DFT results

formula  space group  functional  remark  result
monoclinic NaSbTe2  C2/m, monoclinic  MACE-MPA-0+D3(BJ) (machine-learned potential)  -  unit cell volume (Z = 2) 241.2 Å³
monoclinic Hf-Zr-Zn-In compound Hf3ZrZn2In5  Pm, monoclinic  r2SCAN meta-GGA  -  unit cell volume (11 atoms) 225.3 Å³
1T-CrTe2  P-3m1  rev-vdW-DF2  -  unit cell volume 76.02 Å³; number of atoms in the cell 3; volume per atom 25.34 Å³
orthorhombic yttrium silver selenide (Y2AgSe)  Cmcm, orthorhombic  r2SCAN meta-GGA  -  conventional cell volume (16 atoms) 392.5 Å³
NbPd2  I4/mmm  HSE06 hybrid DFT  -  unit cell volume (Z = 2) 94.51 Å³
monoclinic ZnMnSb2O7  C2, monoclinic  DFT-LDA  -  unit-cell volume (Z = 2) 300.3 Å³
tetragonal lithium lead titanium oxide (Li2PbTiO4)  I-4m2, tetragonal  PET-OMat-S+D3(BJ) (machine-learned potential)  -  unit cell volume 198.1 Å³; number of formula units Z 2; volume per atom 12.38 Å³
trigonal UAs2O6  P-3m1, trigonal  MS0  -  volume of the unit cell (Z = 1) 106.6 Å³
triclinic C11H17NS3  P1, triclinic  r²SCAN+D3(BJ)  -  conventional cell volume (Z = 1) 312.5 Å³
beta-cristobalite SiO2  I-42d  Vashishta (force field)  -  conventional cell volume (12 atoms) 174.2 Å³; volume per atom 14.51 Å³
monoclinic In15BTe8S16  Cm, monoclinic  HSEsol  -  cell volume V 2398 Å³; number of formula units Z 2
Zr2NbMoC4  R3m  r2SCAN meta-GGA  -  unit-cell volume (hexagonal axes, 24 atoms) 284.2 Å³
tetragonal CdZnGe2P4  I-4, tetragonal  DFT-LDA  -  unit cell volume 325.8 Å³; number of formula units Z 2
orthorhombic Al3NiPt2TiHf2  Amm2, orthorhombic  DFT (PBEsol)  -  cell volume (18 atoms) 288.6 Å³
NiNF  P-3m1  r²SCAN+rVV10  -  unit cell volume (6 atoms) 58.62 Å³; volume per atom 9.770 Å³
zinc-blende aluminum phosphide  -  r2SCAN meta-GGA  -  conventional cell volume (Z = 4) 164.4 Å³
rhombohedral Ga-Al compound GaAl4  R-3m, rhombohedral  r2SCAN meta-GGA  -  unit cell volume (hexagonal axes, 30 atoms) 486.9 Å³
monoclinic Cd4Se2TeS  Pm, monoclinic  DFT (PBE)  -  cell volume 242.5 Å³; number of formula units Z 1
monoclinic nickel iridium chloride (NiIrCl6)  C2, monoclinic  PBE+D3(BJ)  -  unit cell volume 345.1 Å³; number of formula units Z 2
tetragonal lanthanum palladium antimonide (LaPd2Sb2)  P4/nmm, tetragonal  DFT (PBE)  -  unit-cell volume 232.7 Å³; number of atoms in the cell 10
Ba2ZnTeO6  C2/m  r2SCAN meta-GGA  -  cell volume V 564.8 Å³; number of formula units Z 4
tetragonal hafnium rhenium nitride (Hf2ReN2)  I4/mmm, tetragonal  r2SCAN meta-GGA  -  cell volume V 124.3 Å³; number of atoms in the cell 10
cubic ScTe (scandium monotelluride)  Fm-3m, cubic  r2SCAN meta-GGA  -  cell volume V 204.7 Å³; number of formula units Z 4
cotunnite-type manganese(II) fluoride  -  MACE-MPA-0 (machine-learned potential)  not the ground state  unit cell volume 142.9 Å³; number of formula units Z 4
orthorhombic Sr-Pd-Al compound Sr2Pd2Al  Fdd2, orthorhombic  r2SCAN meta-GGA  -  volume of the conventional unit cell (Z = 8) 986.8 Å³; volume per atom 24.67 Å³
PbCaZr2O6  R3m  SevenNet-0 (machine-learned potential)  -  volume of the conventional unit cell (hexagonal axes, Z = 3) 450.6 Å³
cubic barium titanate  Pm-3m, cubic  DFT (PBEsol)  -  unit-cell volume (Z = 1) 63.15 Å³
Cu2IrMg  P4/mmm  MS-B86bl  -  volume of the unit cell 53.01 Å³; number of formula units Z 1
trigonal Nb2S2SeTe  P3m1, trigonal  rev-vdW-DF2  -  cell volume V 130.1 Å³; number of formula units Z 1
orthorhombic C4H6N2S2Si  Pmmn, orthorhombic  r²SCAN+D3(BJ)  -  conventional cell volume (30 atoms) 391.2 Å³; volume per atom 13.04 Å³
Mg4Nb2S9  P63/m  MACE-MPA-0+D3(BJ) (machine-learned potential)  -  unit cell volume 608.1 Å³; number of formula units Z 2; volume per atom 20.27 Å³
Sc2PtO2  I4/mmm  r2SCAN meta-GGA  -  conventional cell volume (Z = 2) 143.5 Å³; volume per atom 14.35 Å³